When a (110)-oriented cubic CsSnCl3 surface is calculated with r²SCAN+rVV10 (remark: may be polar), the surface energy σ is 0.5 J m-2.
We ran r2SCAN meta-GGA on a (21-31)-oriented Hf3Ru3SiAs2 surface (space group P-62m) and found that its surface energy σ is 1.9 J m-2.
When a (001)-oriented Fe3CoAl4 surface (space group P4/mmm) is calculated with r2SCAN meta-GGA, the surface energy σ is 2.7 J m-2.
When the (101) surface of Ta4Pd3Te16 (space group C2/m) is calculated with r²SCAN+rVV10, the surface energy σ is 0.3 J m-2.
When the (11-1) surface of CrSn7O16 (space group Immm) is calculated with r2SCAN meta-GGA (remark: may be polar), the surface energy σ is 1.4 J m-2.
When the (01-11) surface of AcHf2N3 (space group P-3m1) is calculated with r2SCAN meta-GGA, the surface energy σ is 1.2 J m-2.
We ran r2SCAN meta-GGA on a (021)-oriented Pd3P surface (space group Pnma) and found that its surface energy σ is 1.3 J m-2.
When a (11-20)-oriented YPd2ZnGa2 surface (space group P-3m1) (6.4 Å film) is calculated with HSE06 hybrid DFT (remark: doubtful: it includes the strain energy of another functional's geometry), the surface energy σ is 1.3 J m-2.
When the (110) surface of Ta2Nb2Re3 (space group I4/mmm) is calculated with DFT (PBEsol), the surface energy σ is 3.2 J m-2.
When the (010) surface of SrSbF5 (space group Pbcm) (ending in 2 F over Sb) is calculated with r2SCAN meta-GGA, the surface energy σ is 0.3 J m-2.
We ran HSE06 hybrid DFT on the (100) surface of Ba2PbF6 (space group Immm) (6.4 Å film) and found that its surface energy σ is 0.4 J m-2.
We ran r²SCAN+rVV10 on a (001)-oriented Mg2Cd3Se5 surface (space group I-4m2) and found that its surface energy σ is 0.6 J m-2.